beryllium zinc cadmium selenide (Be2ZnCdSe4) in #82 | r2SCAN | orientationally averaged effective hole mass (harmonic average): 0.364 m_e | maximum zone-centre phonon frequency ω_max of the modelled cell: 500.6 1/cm | excess enthalpy over a mechanical mixture of I-42d BeCdSe2 and I-42d BeZnSe2: 10.68 meV/atom
Zn5CN2 in #166 | r²SCAN+rVV10 | E_form: 0.1 eV atom⁻¹
Au3Zn intermetallic in #65, keeping the Au3Ag lattice | MS-PBEl (remark: doubtful) | mean Fermi speed: 10.50 10⁵ m/s
thallium lead aluminum fluoride (TlPbAlF6) in #74 | r2SCAN | r2SCAN band gap without spin-orbit coupling: 4.70 eV
monoclinic hafnium oxide in #14, S–F defect pair (S_O–F_i) | r2SCAN (remark: S_O–F_i can rearrange into a lower defect; the host may rearrange around F_i(0); F_i can rearrange into a lower defect) | pair binding energy (S_O²⁺ + F_i⁰ → (S_O-F_i)²⁺, energy cost of separating the pair): 2.37 eV
CsRbO2Cl in Cm | PBEsol (remark: doubtful: the average over energy may be far from the value at the Fermi level itself, and can even change the other way) | density of states within about 0.4 eV of the Fermi energy: 1.062 states/eV per atom
zirconium platinum germanide (Zr6PtGe2) in #189 | r2SCAN | free-carrier plasma frequency: 3.01 eV | root-mean-square Fermi velocity: 2.87 ×10⁵ m/s | bulk resistivity × electron mean free path: 16.4 ×10⁻¹⁶ Ω m² | lowest plasma frequency ω_p: 1.97 eV | plasma frequency along the direction where it is highest: 4.41 eV | electrical resistivity times electron mean free path (ρ·λ) for transport along the best axis: 8.02 ×10⁻¹⁶ Ω m²
zirconium palladium antimonide (ZrPd7Sb2) in #139 | r2SCAN | B_0: 146 GPa
Y3NiRh2 intermetallic in #123 | r2SCAN | wavelength at the reflectance minimum: 500 nm | reflectivity at the bottom of the spectral dip: 36 %
Ta6NiPt3 intermetallic in #38, (100)-plane biaxial strain: -1.5% | r2SCAN | computed band gap E_g: 0.0 eV
lanthanum copper aluminum silicide (LaCuAlSi2) in #119 | r2SCAN | smallest silicon–silicon separation d_min: 2.48 Å | nearest-neighbour bond length d(Al–Si): 2.51 Å | nearest-neighbour bond length d(Cu–Si): 2.51 Å | nearest-neighbour bond length d(La–Si): 3.17 Å
K3Pu2SbTe6 in #12 | r²SCAN+rVV10 shifted to the HSE06 gap | RI (long-wavelength limit): 2.61 | high-frequency dielectric constant: 6.81 | index of refraction at 589 nm: 2.93 | optical anisotropy Δn in the long-wavelength limit: 0.283 | birefringence at 589 nm: 0.541 | direct optical absorption onset E_onset at 1 μm⁻¹: 2.15 eV
interface between MoSi2 and AlP(110) | r²SCAN with HSE06 band edges (remark: this method failed a lab check: a barrier's change between two contacts on one III–V crystal; this method failed a lab check: a barrier's change between two nitrides or other such compounds on Si or Ge) | electron barrier height: 0.744 eV | hole barrier height: 1.51 eV
HfLuOxNy glass (Hf:Lu = 68:32, O:N = 50:50) | r²SCAN+rVV10 (remark: a learned potential made the glass) | electronic contribution to the dielectric constant: 5.68 | static dielectric constant: 21.2
BaMnPoO6 in #149 | r2SCAN | convex hull distance ΔE_hull: 47 meV/atom | cohesive energy per atom: 4.51 eV atom⁻¹ | D_calc: 5.94 g cm⁻³ | DFT+SOC formation energy: -1.710 eV atom⁻¹
thallium praseodymium neodymium telluride (Tl3Pr2NdTe6) in #12 | r²SCAN+rVV10 (remark: 4f levels left out) | computed band gap E_g: 0.7 eV
amorphous HfAl2O5, As on Hf's site, mean over sites, Fermi level at the valence band's top, against black As and hcp Hf | r2SCAN (remark: the same calculation in HSE06 failed its lab check; a learned potential made the glass) | E_f (q = +1): 6.74 eV | E_f (q = 0): 8.79 eV | E_f (q = -1): 10.16 eV
potassium sodium iridium bromide (KNaIrBr6) in #149 | r²SCAN+rVV10 | computed E_g (insulating spin channel): 2.23 eV
strontium calcium uranium sulfide (SrCa2US6) in #146 | r²SCAN+rVV10 | computed smallest same-k valence-to-conduction gap with SOC: 1.14 eV
Ag2HgGeSe2S2 in #5 | HSE06 | computed min. direct gap: 1.08 eV | bandgap calculated with spin–orbit coupling (SOC): 1.04 eV
bismuth tin selenide (Bi4SnSe7) in #164 | r2SCAN | r2SCAN band gap without spin-orbit coupling: 0.59 eV
Y3IrZn2 intermetallic in #123 | PBEsol | E_form: -0.5 eV atom⁻¹
1T-zirconium disulfide, H at an interstitial site | r²SCAN+rVV10 with HSE06 band edges (remark: further charges may be stable) | (+/-) defect level above the top of the valence band: 1.56 eV | (+/-) defect level below the bottom of the conduction band: 0.12 eV
HfNi2Zn3 intermetallic in #191 | r2SCAN | shear modulus: 71.4 GPa | elastic modulus (E): 185 GPa | Poisson's ratio ν: 0.30 | D_calc: 9.86 g cm⁻³ | K: 154 GPa | A^U: 0.05